DFT results

| Compound | Space group | Method | Modulus of elasticity in shear [GPa] | Young modulus [GPa] |
|---|---|---|---|---|
| Zn4B6O13 | I-43m | DFT (r2SCAN) | 95 | 247 |